{"compound": "Sr3YbIrO6", "space_group": "R-3c", "method": "r2SCAN", "electron density of states mass [m_e]": 20, "effective density of conduction states at 300 K [per cm³]": 2.2e+21, "distance to the next conduction band of its spin [eV]": 2.51, "hole mass [m_e]": 5.1, "hole density of states mass [m_e]": 11, "effective density of valence states at 300 K [per cm³]": 9.4e+20}
{"compound": "F6RhSr", "space_group": "R-3", "method": "r2SCAN", "electron density of states mass [m_e]": 19, "effective density of conduction states at 300 K [per cm³]": 2.1e+21, "distance to the next conduction band of its spin [eV]": 2.38, "distance to the conduction bottom of the other spin [eV]": 2.16, "hole mass [m_e]": 12, "hole density of states mass [m_e]": 8.9}
{"compound": "Li6UO6", "space_group": "R-3m", "method": "r2SCAN", "electron density of states mass [m_e]": 21, "effective density of conduction states at 300 K [per cm³]": 2.5e+21, "distance to the next conduction band [eV]": 0.74, "hole mass [m_e]": 3.2, "hole density of states mass [m_e]": 15, "effective density of valence states at 300 K [per cm³]": 1.4e+21}
{"compound": "KMgNiAtO6", "space_group": "P312", "method": "r2SCAN+U", "electron density of states mass [m_e]": 1.0, "effective density of conduction states at 300 K [per cm³]": 2.6e+19, "distance to the next conduction band of its spin [eV]": 0.37, "hole mass [m_e]": 13, "hole density of states mass [m_e]": 15, "effective density of valence states at 300 K [per cm³]": 1.5e+21}